First-principles data

## TaNb2HfN4 in P3m1
LDA results
volume of the conventional unit cell: 84.63 Å³
number of formula units Z: 1

## Ti3WO8 in Cm
r²SCAN results
volume of the unit cell (Z = 2): 274.4 Å³
volume per atom: 11.43 Å³